According to r2SCAN+rVV10, TlTaBr5Cl3 (P1) has a volume of the unit cell of 294.0 Å³ and a number of formula units Z of 1.

According to r2SCAN+rVV10, nickel tin telluride (Ni2SnTe2) (P6_3/mmc) has a unit-cell volume (Z = 2) of 206.6 Å³.